DFT results

(001) La₂NiO₄ surface (space group Cmce, No. 64), outermost layer a half-occupied layer of O, subsurface O, from the bulk band edges
functional: r2SCAN+U
surface electron affinity: 2.5 eV

Hf4GeSiC2 (space group P-6m2)
functional: r2SCAN
principal component of the electric field gradient at the germanium site: -20.1 ×10²¹ V/m²
EFG asymmetry parameter η at the Ge site: 0.00
Ge quadrupolar coupling constant CQ (absolute value): 95.3 MHz
highest-frequency Ge NQR line: 15.9 MHz
principal component of the electric field gradient at the silicon site: -8.06 ×10²¹ V/m²
EFG asymmetry parameter η at the Si site: 0.00

RhSb in contact with Si(001)
functional: r2SCAN with HSE06 band edges
remark: this method failed its lab check
n-type SBH: 0.59 eV
p-type SBH: 0.53 eV

Ti₂VS₄ (space group C2/m, No. 12)
functional: r2SCAN
mean Bader charge on titanium atoms: 1.68 e
mean Bader charge on vanadium atoms: 1.37 e
mean Bader charge on sulfur atoms: -1.18 e

(110) zinc blende GaN surface
functional: r2SCAN
surface IP: 5.9 eV
observed: GaN (P63mc): surface ionisation energy 7.5 eV (p-type; sum of electron affinity and band gap)

DyCo₃B₂ (space group P6/mmm, No. 191)
functional: r2SCAN
intensity reflection coefficient at 450 nm: 48 %
intensity reflection coefficient at 550 nm: 52 %
intensity reflection coefficient at 633 nm: 55 %
intensity reflection coefficient at 650 nm: 56 %

Sr5Tl3 (space group I4/mcm)
functional: PBEsol
theoretical density: 5.77 g/cm³
formation energy with respect to competing phases: 28 meV per atom
total DOS at the Fermi energy: 1.12 per eV per atom

(110) Ti₂OF₅ surface (space group I4/mmm, No. 139), outermost layer a half-occupied layer of F, subsurface Ti₂OF₃
functional: r2SCAN
Ti magnetic moment (topmost sites, within atomic spheres): 0.33 μ_B